Computed values

Q: What does r²SCAN give for orthorhombic Ba2RhIrN2 (No. 47)?
A: The energy above hull is 61 meV/atom, the cohesive energy is 4.99 eV/atom, the states at Fermi level is 0.35 per eV per atom, the unenhanced Sommerfeld coefficient is 4.92 mJ/(mol K²), the density is 8.01 g/cm³ and the formation energy with spin-orbit coupling is -0.615 eV/atom.

Q: What does r²SCAN give for tetragonal Ca2Ir4GeP3 (No. 115)?
A: The energy above hull is 105 meV/atom, the cohesive energy is 5.52 eV/atom, the states at Fermi level is 0.29 per eV per atom, the unenhanced Sommerfeld coefficient is 6.9 mJ/(mol K²), the density is 10.25 g/cm³ and the formation energy with spin-orbit coupling is -0.836 eV/atom.

Task: estimate the r²SCAN result for rhombohedral NiPd6Sb2 (No. 166).
Answer: energy above hull 107 meV/atom, cohesive energy 4.09 eV/atom, states at Fermi level 0.58 per eV per atom, unenhanced Sommerfeld coefficient 12.42 mJ/(mol K²), density 10.57 g/cm³ and formation energy with spin-orbit coupling -0.265 eV/atom

Task: estimate the r²SCAN result for tetragonal FeRh3Ga2 (No. 123).
Answer: energy above hull 27 meV/atom, cohesive energy 5.03 eV/atom, states at Fermi level 0.37 per eV per atom, unenhanced Sommerfeld coefficient 5.16 mJ/(mol K²) and density 10.37 g/cm³

Q: What does PBEsol+DMFT give for tetragonal HfNbAg (No. 129)?
A: The electronic heat capacity coefficient γ is 5.760 mJ/(mol K²).

Task: estimate the r²SCAN result for tetragonal MgHfPt (No. 129).
Answer: energy above hull 66 meV/atom, cohesive energy 5.37 eV/atom, states at Fermi level 0.57 per eV per atom, unenhanced Sommerfeld coefficient 4.05 mJ/(mol K²), density 11.69 g/cm³ and formation energy with spin-orbit coupling -0.789 eV/atom

Task: estimate the r²SCAN result for monoclinic LaGa2Al3 (No. 12).
Answer: energy above hull 78 meV/atom, cohesive energy 3.78 eV/atom, states at Fermi level 0.37 per eV per atom, unenhanced Sommerfeld coefficient 5.16 mJ/(mol K²) and density 4.96 g/cm³

Task: estimate the r²SCAN+rVV10 result for rhombohedral MnAuTe2 (No. 166).
Answer: energy above hull 116 meV/atom, cohesive energy 3.28 eV/atom, states at Fermi level 0.24 per eV per atom, unenhanced Sommerfeld coefficient 2.28 mJ/(mol K²), density 7.43 g/cm³ and formation energy with spin-orbit coupling -0.190 eV/atom

Q: What does r²SCAN give for orthorhombic La3Ag2N (No. 65)?
A: The energy above hull is 18 meV/atom, the cohesive energy is 4.39 eV/atom, the states at Fermi level is 0.61 per eV per atom, the unenhanced Sommerfeld coefficient is 8.70 mJ/(mol K²) and the density is 7.33 g/cm³.

Q: What does r²SCAN give for MoSi (P4/nmm)?
A: The lowest optical phonon at the zone centre (negative if imaginary) is 224.4 cm⁻¹, the mean linear thermal expansion coefficient at 300 K is 6.168 10⁻⁶/K, the thermal expansion coefficient across the c axis at 300 K is 6.319 10⁻⁶/K, the thermal expansion coefficient along the c axis at 300 K is 5.867 10⁻⁶/K, the mean Grüneisen parameter at 300 K is 1.646 and the heat capacity at constant pressure at 300 K is 44.20 J/(mol K).

In the lab, Sb2S3 (black, Pnma) shows a heat capacity of 28.65 cal/(mol K) (298 K).
Task: estimate the r²SCAN+rVV10 result for monoclinic antimony sulfide (Sb2S3) (No. 14).
Answer: isochoric heat capacity (50 K) 42.0 J/(mol K), isochoric heat capacity (100 K) 76.0 J/(mol K), isochoric heat capacity (200 K) 106.0 J/(mol K), isochoric heat capacity (298 K) 115.5 J/(mol K), isochoric heat capacity (600 K) 122.0 J/(mol K) and isochoric heat capacity (1000 K) 124.0 J/(mol K)

Task: estimate the PBEsol+DMFT result for rhombohedral NbWPtAl3 (No. 160).
Answer: electronic heat capacity coefficient γ 1.440 mJ/(mol K²)